Crystal  Symmetry  Method  Zr–S nearest-neighbor distance [Å]  Sm–S nearest-neighbor distance [Å]  Cs–S nearest-neighbor distance [Å]
Cs3Sm3ZrS8  R-3m  r2SCAN+rVV10  2.61  2.78  3.46